Computed values

The (100) surface of ytterbium chromium carbide (Yb2Cr2C3) (space group C2/m, monoclinic) (terminated by a half layer of C over Yb) was studied in DFT (r2SCAN), where its work function equals 3.67 eV.

francium rhodium oxide (Fr2Rh3O4) (space group Fmmm, orthorhombic) was studied in DFT (r2SCAN), where its mean Bader basin volume (Fr) equals 41.7 Å³, its mean Bader basin volume (Rh) equals 15.5 Å³ and its mean Bader basin volume (O) equals 14.4 Å³.

Within r2SCAN+rVV10, the Ni-In-Sn compound Ni3InSn (space group R-3m, rhombohedral) (partner: GaN(10-10)) is found to have a work of adhesion to GaN(10−10) by r2SCAN+rVV10 of 2.00 J/m².

A native O interstitial (O_{i}) in RbKHf4Sb4ON (space group P4/mmm, tetragonal) was studied in DFT (r2SCAN), where its binding energy of one added O atom equals 2.90 eV, its volume that one added O atom takes up equals 28.2 Å³ and its change of the cell's net moment with one O atom added equals 0.00 μB.

Within DFT (r2SCAN), LuCu6In4GaO12 (space group P-31m) is found to have a bulk modulus of 143 GPa.

Within r2SCAN+rVV10, Sc2Ge2NF13 (space group P-1) is found to have a density of 3.55 g/cm³, an energy above competing phases of 110 meV/atom and a cohesive energy of 4.94 eV/atom.

Sr5As4 (space group Cmce) (at 300 K) was studied in r2SCAN+rVV10, where its lattice thermal conductivity equals 1.7 W/(m K), its isotopically pure lattice thermal conductivity equals 1.7 W/(m K), its lattice thermal conductivity in 100 nm grains equals 1.3 W/(m K), its lattice thermal diffusivity equals 1.2 mm²/s, its isochoric heat capacity equals 1.36 MJ/(m³ K) and its heat capacity weighted anharmonic linewidth percent of frequency equals 1.9.

Within r2SCAN+rVV10, MnGa2TeSe3 (space group P1, triclinic) is found to have a computed least direct gap of 1.91 eV and a computed band gap with spin-orbit coupling of 1.75 eV.